Simulation summary

Calculations on tetragonal CaPd₂PSi (I4mm) with r2SCAN meta-GGA yield a conventional cell volume of 169.3 Å³ and a number of formula units Z of 2.
With DFT (PBEsol), we obtain for monoclinic InAl₃SbAs₃ (Pm) a conventional cell volume (8 atoms) of 204.6 Å³ and a volume per atom of 25.58 Å³.
Calculations on tetragonal La₅As₄P (I4/mmm) with DFT (PBEsol) yield a conventional cell volume of 563.0 Å³ and a number of formula units Z of 2.
With PET-MAD-S 1.6 (machine-learned potential), we obtain for orthorhombic RbLaAl₂Ge₂ (Pmm2) a conventional cell volume (6 atoms) of 156.1 Å³ and a volume per atom of 26.02 Å³.
Calculations on tetragonal RuPtIr₄Si₆ (I4̄2m) with DFT (PBEsol) yield a conventional cell volume (Z = 2) of 372.2 Å³ and a volume per atom of 15.51 Å³.
With r2SCAN meta-GGA, we obtain for Ta2MnIn (P4/mmm) a conventional cell volume (4 atoms) of 67.88 Å³.
With MACE-MPA-0 (machine-learned potential), we obtain for LiCuSn2 (P-3m1) a conventional cell volume of 85.28 Å³ and a number of formula units Z of 1.
With r2SCAN meta-GGA, we obtain for tetragonal Sr₂RuInN (P4/mmm) a conventional cell volume (Z = 1) of 114.7 Å³.
Calculations on tetragonal Bi₅SiS₄ (I4/m) with PET-OMAD-S (machine-learned potential) yield a conventional cell volume of 502.7 Å³ and a number of formula units Z of 2.
With HSE06 hybrid DFT, we obtain for ZnInAl3As4Se (Cm) a conventional cell volume of 480.2 Å³, a number of formula units Z of 2 and a volume per atom of 24.01 Å³.
With r2SCAN meta-GGA, we obtain for monoclinic Ba₂PrRuO₆ (C2/m) a conventional cell volume of 311.4 Å³ and a number of formula units Z of 2.
Calculations on SrC2N2O2 (C2/c) with SevenNet-l3i5 (machine-learned potential) yield a conventional cell volume of 431.4 Å³, a number of atoms in the cell of 28 and a volume per atom of 15.41 Å³.
Calculations on Heusler MnRu₂Si with PET-OMat-S (machine-learned potential) yield a conventional cell volume (Z = 4) of 206.0 Å³.
With DFT (PBE), we obtain for orthorhombic TiAl₂ (Cmcm) a conventional cell volume of 194.6 Å³ and a number of formula units Z of 4.
With rigid-ion Morse (force field), we obtain for monoclinic MgZnO₂ (C2/m) a conventional cell volume of 74.29 Å³ and a number of formula units Z of 2.
Calculations on Rb2SiSb2 (Ibam) with BEEF-vdW yield a conventional cell volume of 825.8 Å³ and a number of atoms in the cell of 20.
With DFT (PBE), we obtain for cubic GdIr₂Sn (Fm3̄m) a conventional cell volume of 303.8 Å³, a number of formula units Z of 4 and a volume per atom of 18.99 Å³.
With PET-MAD-S 1.6 (machine-learned potential), we obtain for tetragonal AgY₂ScC (P4/mmm) a conventional cell volume (5 atoms) of 107.7 Å³ and a volume per atom of 21.53 Å³.
Calculations on orthorhombic PtCu₂Al₃ (Cmmm) with SCAN+rVV10 yield a conventional cell volume (Z = 2) of 156.9 Å³ and a volume per atom of 13.08 Å³.
With DFT (PBEsol), we obtain for Fe₂AlO₄ spinel a conventional cell volume (56 atoms) of 563.4 Å³ and a volume per atom of 10.06 Å³.
Calculations on IrPd2NiSi2 (P3m1) with DFT (PBEsol) yield a conventional cell volume (6 atoms) of 82.48 Å³.
With r2SCAN meta-GGA, we obtain for hexagonal MnRuP (P6̄2m) a conventional cell volume of 120.1 Å³, a number of formula units Z of 3 and a volume per atom of 13.35 Å³.
Calculations on monoclinic Ba₃Al₂ThO₈ (P2₁) with r2SCAN meta-GGA yield a conventional cell volume (Z = 2) of 433.7 Å³.
With PET-MAD-S 1.6 (machine-learned potential), we obtain for orthorhombic In₃Al₂P₃As₂ (Imm2) a conventional cell volume of 490.5 Å³, a number of formula units Z of 2 and a volume per atom of 24.52 Å³.